crystal; symmetry; theory; result
NiIr2F8; C2/m; r2SCAN+U; "nearest neighbours (Ir–F) 1.95 Å; nearest neighbours (Ni–F) 2.03 Å"
Rb2TaTe3O12; R-3m; r²SCAN; "nearest neighbours (Te–O) 1.93 Å; nearest neighbours (Ta–O) 1.98 Å; nearest neighbours (Rb–O) 3.15 Å"
α-FeMoO4; C2/m; r2SCAN+U; "nearest neighbours (Mo–O) 1.73 Å; nearest neighbours (Fe–O) 2.03 Å"
Ca3Zn2; Immm; r²SCAN; "nearest neighbours (Zn–Zn) 2.49 Å; nearest neighbours (Ca–Zn) 3.20 Å"
Sr2YMn2AlO7; Ima2; r2SCAN+U; "nearest neighbours (Al–O) 1.74 Å; nearest neighbours (Mn–O) 2.06 Å; nearest neighbours (Y–O) 2.23 Å; nearest neighbours (Sr–O) 2.46 Å"
InGa; Pmmn; r²SCAN; "nearest neighbours (Ga–Ga) 2.84 Å; nearest neighbours (In–Ga) 3.13 Å"
ZrCoAl4; Pmma; r²SCAN; "nearest neighbours (Co–Al) 2.26 Å; nearest neighbours (Zr–Co) 2.80 Å"
MgNi6Al5; Immm; r²SCAN; "nearest neighbours (Ni–Al) 2.46 Å; nearest neighbours (Mg–Ni) 2.54 Å"
MnScInS3; Cmcm; r²SCAN; "nearest neighbours (Mn–S) 2.33 Å; nearest neighbours (Sc–S) 2.59 Å; nearest neighbours (In–S) 3.05 Å"
CaCu5-type LaCu5; P6/mmm; r²SCAN; "nearest neighbours (Cu–Cu) 2.52 Å; nearest neighbours (La–Cu) 2.97 Å"
PtPaO5; C2/c; r²SCAN; "nearest neighbours (Pt–O) 1.94 Å; nearest neighbours (Pa–O) 2.04 Å"
Ti2Bi; I4/mmm; r²SCAN; "nearest neighbours (Ti–Ti) 2.82 Å; nearest neighbours (Ti–Bi) 2.99 Å"
Sc2Zr2SbAs; I4mm; r²SCAN; "nearest neighbours (Sc–As) 2.79 Å; nearest neighbours (Zr–Zr) 2.87 Å; nearest neighbours (Sc–Sb) 2.90 Å"
NpBr3·6H2O; P2/c; r2SCAN+rVV10; "nearest neighbours (O–H) 0.97 Å; nearest neighbours (H–Br) 2.27 Å; nearest neighbours (Np–O) 2.46 Å"
Mg3Zr2TiN6; C2/m; r²SCAN; "nearest neighbours (Ti–N) 2.11 Å; nearest neighbours (Mg–N) 2.18 Å; nearest neighbours (Zr–N) 2.18 Å"
La2Rh4Sn3Ge; P-4m2; r²SCAN; "nearest neighbours (Rh–Ge) 2.58 Å; nearest neighbours (Rh–Sn) 2.58 Å; nearest neighbours (La–Sn) 3.39 Å"
CeMo2SbO9; C2/c; r2SCAN+U; "nearest neighbours (Mo–O) 1.74 Å; nearest neighbours (Sb–O) 1.99 Å; nearest neighbours (Ce–O) 2.42 Å"
BaSr7Mo8O24; P2; r2SCAN+U; "nearest neighbours (Mo–O) 1.98 Å; nearest neighbours (Sr–O) 2.55 Å; nearest neighbours (Ba–O) 2.75 Å"
Rb3Bi2Cl6F3; P-3m1; r2SCAN+rVV10; "nearest neighbours (Bi–F) 2.37 Å; nearest neighbours (Bi–Cl) 2.60 Å; nearest neighbours (Rb–Cl) 3.40 Å"
Fe2Pt6Au; C2/m; r²SCAN; "nearest neighbours (Fe–Pt) 2.69 Å; nearest neighbours (Pt–Au) 2.75 Å"
Ni2InSi; P63/mmc; r²SCAN; "nearest neighbours (Ni–Si) 2.33 Å; nearest neighbours (Ni–In) 2.69 Å"
FePaV2O8; Cm; r2SCAN+U; "nearest neighbours (V–O) 1.62 Å; nearest neighbours (Fe–O) 2.03 Å; nearest neighbours (Pa–O) 2.10 Å"
Sr4GaP4; P42/nmc; r2SCAN+rVV10; "nearest neighbours (Ga–P) 2.40 Å; nearest neighbours (Sr–Ga) 3.07 Å"
Ti2TaNi9; P4/mmm; r²SCAN; "nearest neighbours (Ti–Ni) 2.51 Å; nearest neighbours (Ni–Ni) 2.53 Å; nearest neighbours (Ta–Ni) 2.54 Å"